We ran HSE06 on the (1 2 1) facet of Mg3VO4 (No. 13) (top layer Mg3VO4, then Mg3VO4, from the bulk band edges) and found that its E_vac − E_VBM is 2.9 eV. We ran r2SCAN on Nd2Ni2In (No. 127) and found that its C11 is 107 GPa, its C12 is 59.4 GPa, its C13 is 63.2 GPa, its C33 is 105 GPa, its C44 is 44.1 GPa and its C66 is 39.9 GPa. We ran r2SCAN on V2CSe (No. 194) and found that its spectral reflectance R(λ) at 450 nm is 43 %, its spectral reflectance R(λ) at 550 nm is 41 %, its spectral reflectance R(λ) at 633 nm is 47 % and its spectral reflectance R(λ) at 650 nm is 49 %. When Ba2TiVS6 (P-3m1) is calculated with r2SCAN, the effective mass of holes in the a–b plane is 2.0 m₀ and the hole effective mass along the c axis is 0.62 m₀. When the (0 2 1) facet of ScO (No. 59) is calculated with r2SCAN, the specific surface energy is 1.3 J m-2. We ran HSE06 on the (1 1 1) facet of LaCu2O4 (No. 15) (top layer O, then LaO, from the bulk band edges) and found that its surface electron affinity χ is 3.9 eV. When La4Ga2O (No. 139) is calculated with r2SCAN (remark: metallic, and in good metals electrons carry most of the heat), the Pugh's ratio B/G is 2.37, the P-wave velocity VP is 3.91 km s⁻¹, the S-wave velocity VS is 2.03 km s⁻¹, the mean sound velocity vm is 2.28 km s⁻¹, the Debye temperature θD is 224 K and the lower limit of lattice thermal conductivity is 0.48 W/mK. When the lanthanum 3d5/2 core state in LaPdGa6 (No. 123) is calculated with HSE06, the Fermi-referenced EB is 826.81 eV. When InAl5P2As4 (No. 156) (ε_biax = -0.5% in the (0001) plane) is calculated with r2SCAN, the E_onset (α = 10 μm⁻¹) is 3.010 eV, the R at 589 nm is 28.22 %, the n at 589 nm is 3.265, the imaginary part of the refractive index at 589 nm is 0.074, the n at 193 nm is 1.519 and the imaginary part of the refractive index at 193 nm is 2.820. When the neutral As vacancy (VAs) in cubic BaPtAs (arsenic-rich environment) is calculated with r²SCAN+rVV10, the unrelaxed defect formation energy is 3.55 eV and the change in total magnetic moment is 0.0 μB. When Sr5Si3 (No. 140) is calculated with HSE06 + SOC, the Seebeck coefficient Sa of the undoped material at room temperature is 56 μV K⁻¹, the Seebeck coefficient Sa of the undoped material at 600 K is 35 μV K⁻¹, the Seebeck coefficient Sa of the undoped material at 900 K is 7 μV K⁻¹, the Seebeck tensor component Scc at room temperature without doping is -29 μV K⁻¹, the Seebeck tensor component Scc at 600 K without doping is -42 μV K⁻¹ and the Seebeck tensor component Scc at 900 K without doping is -35 μV K⁻¹. We ran a learned potential, at 300 K with vibrations, on a structure that the potential relaxed and DFT didn't on Sc8O (No. 164) and found that its V(300 K) from an ML potential including phonons is 21.85 A^3/atom. When MnPd12Pt3 (No. 123) is calculated with r2SCAN, the Mn atomic magnetic moment μ(Mn) is 4.19 μB. We ran PBEsol+DMFT at 600 K with no U on the anions, paramagnetic, from the conductivity under 0.5 eV on TlFeO2 (No. 160) (double counting: following, bands: pbesol, kelvin: 600, wavelength: 633) (remark: as a metal, which may be false) and found that its DMFT plasma frequency from the optical conductivity below 0.5 eV is 2.17 eV. We ran r2SCAN on Hf2Pd4In3 (No. 164) and found that its average volume per atom is 18 A^3/atom. We ran r2SCAN on the (1 1 0) facet of Ti6Pt7Al16 (No. 225) (top layer Ti2Al2, then 2 Al) and found that its work function Φ is 4.4 eV.